First-principles data

[DFT-PBE] calcium lanthanum carbide CaLa₂C (R3̄m, rhombohedral): cell volume V (hexagonal axes) = 373.3 Å³, number of formula units Z = 3
[GFN1-xTB (tight binding)] indium gallium aluminum phosphide InGa₃Al₂P₆ (Cm, monoclinic): cell volume V (Z = 2) = 541.5 Å³
[DFT (r2SCAN)] lead oxide PbO₂ (Pnma, orthorhombic): cell volume V (12 atoms) = 176.6 Å³
[PET-OMat-S (machine-learned potential)] Fe₄Mn₂CoPt intermetallic (P4/mmm, tetragonal): cell volume V = 96.50 Å³, number of atoms in the cell = 8
[PET-OMAD-S (machine-learned potential)] B₃AlAsSb₃ (P3m1, trigonal): cell volume V (Z = 1) = 151.4 Å³
[DFT-PBEsol] Co₄InBi intermetallic (P6̄m2, hexagonal): cell volume V (Z = 1) = 83.89 Å³
[DFT (r2SCAN)] Cs₂Zn₇CdP₂As₄ (Fmm2, orthorhombic): cell volume V = 1487 Å³, number of formula units Z = 4
[PBE+rVV10L] scandium gallium germanide Sc₃GaGe (Pm3̄m, cubic): cell volume V (Z = 1) = 124.9 Å³
[DFT-PBEsol] marcasite-type NiAs₂: cell volume V (Z = 2) = 96.35 Å³, volume per atom = 16.06 Å³
[DFT (r2SCAN)] rubidium potassium silver chloride RbKAg₂Cl₆ (P1̄, triclinic): cell volume V = 286.1 Å³, number of formula units Z = 1
[MACE-MPA-0 (machine-learned potential)] gallium aluminum arsenide Ga₂AlAs₃ (P3m1, trigonal): cell volume V = 141.3 Å³, number of atoms in the cell = 6, volume per atom = 23.54 Å³
[r²SCAN+rVV10] Zr₂Si₄C₅Ge (P3m1, trigonal): cell volume V (Z = 1) = 156.9 Å³
[r²SCAN+rVV10] LaAgCdAs2 (P3m1): cell volume V (5 atoms) = 119.7 Å³, volume per atom = 23.94 Å³
[r²SCAN+rVV10] Tl2AsF5 (Cm): cell volume V (Z = 2) = 273.3 Å³
[Hartree-Fock] Ca2S5O (C2): cell volume V (Z = 2) = 391.6 Å³
[DFT (LDA)] AuIn₂Sn intermetallic (I4̄m2, tetragonal): cell volume V = 177.3 Å³, number of atoms in the cell = 8, volume per atom = 22.16 Å³
[DFT (r2SCAN)] Hf2Ir2Co2InSn (P-4m2): cell volume V (Z = 1) = 133.5 Å³
[DFT (r2SCAN)] neodymium mercury sulfide Nd₄HgS₂ (R3̄m, rhombohedral): cell volume V (hexagonal axes, 21 atoms) = 597.0 Å³
[DFT (LDA)] B1 InN: cell volume V (Z = 4) = 98.14 Å³
[DFT (r2SCAN)] Ti3Mo2Zn (P-3m1): cell volume V (Z = 1) = 93.00 Å³
[r²SCAN+rVV10] PbHf(PO₄)₂ (C2/m, monoclinic): cell volume V = 331.4 Å³, number of atoms in the cell = 24
[r²SCAN+rVV10] rubidium copper thorium chloride RbCu₂ThCl₈ (P1̄, triclinic): cell volume V = 331.6 Å³, number of atoms in the cell = 12
[revPBE+D3] monazite-type SrSeO₄: cell volume V = 357.4 Å³, number of formula units Z = 4, volume per atom = 14.89 Å³
[DFT-PBEsol] Hf₂CO (P3̄m1, trigonal): cell volume V = 47.79 Å³, number of atoms in the cell = 4
[DFT (LDA)] WZn6 (Fm-3m): cell volume V = 418.9 Å³, number of formula units Z = 4
[SCAN+rVV10] Te₂As₂S (C2/m, monoclinic): cell volume V (10 atoms) = 254.4 Å³, volume per atom = 25.44 Å³
[N12] Ga₆N₅As (P31m, trigonal): cell volume V = 152.3 Å³, number of formula units Z = 1
[rMS-RPBEl] gold bismuth arsenide AuBiAs (P3m1, trigonal): cell volume V = 70.53 Å³, number of atoms in the cell = 3
[DFT (r2SCAN)] Ti3Rh2IrGa3 (P-62m): cell volume V (Z = 1) = 134.0 Å³
[DFT (r2SCAN)] beryllium copper lead selenide BeCu₂PbSe₄ (I4̄2m, tetragonal): cell volume V = 356.3 Å³, number of atoms in the cell = 16
[DFT (r2SCAN)] cobalt beryllium boride Co₃Be₂B₄ (P6/mmm, hexagonal): cell volume V = 135.9 Å³, number of atoms in the cell = 18, volume per atom = 7.550 Å³
[SevenNet-0 (machine-learned potential)] MgYScAu₂ intermetallic (I4̄m2, tetragonal): cell volume V = 230.6 Å³, number of formula units Z = 2